Simulation summary

According to DFT (r2SCAN), Sn7Se2Te5 (space group C2/m) has a cell volume of 865.0 Å³, a number of atoms in the cell of 28 and a volume per atom of 30.89 Å³.
At the DFT (r2SCAN) level, Hg2Ru2O7 (space group Fd-3m) shows a volume of the unit cell of 1069 Å³ and a number of formula units Z of 8.
At the PBE+U level, the lithium vanadium gallium oxide Li4V3GaO8 (space group C2/m) shows a unit cell volume of 300.8 Å³, a number of formula units Z of 2 and a volume per atom of 9.400 Å³.
According to DFT (r2SCAN), Cd3PbS4 (space group Pm-3m) has a cell volume V of 175.5 Å³ and a number of atoms in the cell of 8.
According to HSEsol, CdIn16Ge7Te32 (space group I-4) has a cell volume V of 3930 Å³ and a number of atoms in the cell of 112.
According to PET-OMAD-S (machine-learned potential), Ta2NbSi3C6 (space group P3m1) has a volume of the unit cell (12 atoms) of 146.5 Å³.
At the DFT (r2SCAN) level, the hafnium aluminum carbide Hf2Al3C4 (space group P6_3/mmc) shows a unit cell volume (18 atoms) of 210.6 Å³.
According to DFT (r2SCAN), CsCl-type LuPd (space group Pm-3m) has a volume of the unit cell of 39.86 Å³ and a number of atoms in the cell of 2.
At the DFT (r2SCAN) level, the yttrium lithium antimonide Y2LiSb4 (space group P-4m2) shows a cell volume of 180.3 Å³ and a number of formula units Z of 1.
According to PET-OMat-S+D3(BJ) (machine-learned potential), YClBr2 (space group C2/m) has a unit-cell volume of 533.8 Å³, a number of formula units Z of 4 and a volume per atom of 33.36 Å³.
At the PBE0 level, LuCoC2 (space group Amm2) shows a cell volume (Z = 2) of 90.32 Å³.
According to MACE-MPA-0 (machine-learned potential), Ba2SiNbS6 (space group P-3m1) has a cell volume V (10 atoms) of 234.0 Å³.